First-principles data

At the PBEsol level, Si: silicon with 1 B added and 3 Si removed, in charge state −1, structure 0568e3 shows an E − E_start of -0.85 eV.